{"compound": "BaIn2O2", "space_group": "I41/amd", "method": "HSE06", "unit cell volume (20 atoms) [Å³]": 475.4, "volume per atom [Å³]": 23.77}
{"compound": "WMn2AlB4", "space_group": "Pmmm", "method": "PBEsol", "unit cell volume (8 atoms) [Å³]": 72.29}
{"compound": "ZrPt3S8", "space_group": "No. 164", "method": "r²SCAN+D3(BJ)", "unit cell volume [Å³]": 239.3, "number of atoms in the cell": 12}
{"compound": "delta-dinickel silicide", "method": "r2SCAN", "unit cell volume (12 atoms) [Å³]": 127.8, "volume per atom [Å³]": 10.65}
{"compound": "Nb4Pd4SiGe3", "space_group": "No. 6", "method": "PBEsol", "unit cell volume (12 atoms) [Å³]": 184.4, "volume per atom [Å³]": 15.37}
{"compound": "BaAg2SiS3Se", "space_group": "No. 35", "method": "r2SCAN", "unit cell volume (Z = 4) [Å³]": 764.0}
{"compound": "NiAs-type CrSb", "space_group": "P63/mmc", "method": "PET-OMat-S (machine-learned potential)", "unit cell volume (Z = 2) [Å³]": 82.05}
{"compound": "Pd6CuAl5", "space_group": "No. 71", "method": "r2SCAN", "unit cell volume [Å³]": 336.2, "number of formula units Z": 2}
{"compound": "Mn2Pt5Co", "space_group": "No. 156", "method": "PBEsol", "unit cell volume (8 atoms) [Å³]": 113.2}
{"compound": "YAgO2", "space_group": "P2/c", "method": "HSE06", "unit cell volume (Z = 2) [Å³]": 127.1}
{"compound": "spinel LiTi2O4", "space_group": "Fd-3m", "method": "r2SCAN", "unit cell volume (Z = 8) [Å³]": 590.2}
{"compound": "SrNi2P2", "space_group": "No. 139", "method": "PBEsol", "unit cell volume (Z = 2) [Å³]": 159.3}
{"compound": "MgY4In3", "space_group": "I4/mmm", "method": "PBEsol", "unit cell volume [Å³]": 408.8, "number of formula units Z": 2, "volume per atom [Å³]": 25.55}
{"compound": "In3GaP2As2", "space_group": "No. 25", "method": "PBEsol", "unit cell volume [Å³]": 202.6, "number of atoms in the cell": 8}
{"compound": "MgTe2O5", "space_group": "No. 60", "method": "BLYP", "unit cell volume (32 atoms) [Å³]": 507.5}
{"compound": "Ti2CuIn", "space_group": "No. 139", "method": "r2SCAN", "unit cell volume (Z = 4) [Å³]": 266.1}
{"compound": "InAl3P2Sb2", "space_group": "No. 8", "method": "PBEsol", "unit cell volume (16 atoms) [Å³]": 410.4, "volume per atom [Å³]": 25.65}
{"compound": "theta-tantalum(III) nitride", "method": "optB88-vdW", "unit cell volume (2 atoms) [Å³]": 21.92}
{"compound": "In4As3Bi", "space_group": "No. 38", "method": "GFN1-xTB (tight binding)", "unit cell volume [Å³]": 502.6, "number of atoms in the cell": 16}
{"compound": "TiGeSb", "space_group": "P4/nmm", "method": "r²SCAN+rVV10", "unit cell volume (6 atoms) [Å³]": 111.7}
{"compound": "indium orthoniobate", "space_group": "No. 30", "method": "r2SCAN", "unit cell volume [Å³]": 145.9, "number of atoms in the cell": 12}
{"compound": "spinel CdV2O4", "method": "PBE", "unit cell volume [Å³]": 662.5, "number of atoms in the cell": 56}
{"compound": "W3MoO12", "space_group": "No. 123", "method": "r2SCAN", "unit cell volume [Å³]": 220.3, "number of atoms in the cell": 16}
{"compound": "SrNiO3", "space_group": "C2/c", "method": "r²SCAN+U+rVV10", "unit cell volume [Å³]": 682.2, "number of formula units Z": 12}
{"compound": "SnTe3", "space_group": "No. 123", "method": "HSE06", "unit cell volume (4 atoms) [Å³]": 127.4, "volume per atom [Å³]": 31.84}
{"compound": "K5InO4", "space_group": "No. 59", "method": "r2SCAN", "unit cell volume [Å³]": 420.8, "number of atoms in the cell": 20, "volume per atom [Å³]": 21.04}
{"compound": "Fe2Ni", "space_group": "Fd-3m", "method": "MEAM (force field)", "unit cell volume (24 atoms) [Å³]": 293.9, "volume per atom [Å³]": 12.24}
{"compound": "zinc-blende BeS", "space_group": "F-43m", "method": "PBEsol", "unit cell volume (8 atoms) [Å³]": 113.4}
{"compound": "FePtPdNi", "space_group": "No. 119", "method": "EAM (force field)", "unit cell volume (8 atoms) [Å³]": 102.8, "volume per atom [Å³]": 12.86}
{"compound": "Dy2(CN2)NBr", "space_group": "No. 65", "method": "r²SCAN+rVV10", "unit cell volume (Z = 4) [Å³]": 443.0}
{"compound": "Co7Ga", "space_group": "Fm-3m", "method": "r2SCAN", "unit cell volume (32 atoms) [Å³]": 357.8, "volume per atom [Å³]": 11.18}
{"compound": "Mg6S4SeTe", "space_group": "No. 156", "method": "SevenNet-0 (machine-learned potential)", "unit cell volume [Å³]": 305.0, "number of atoms in the cell": 12}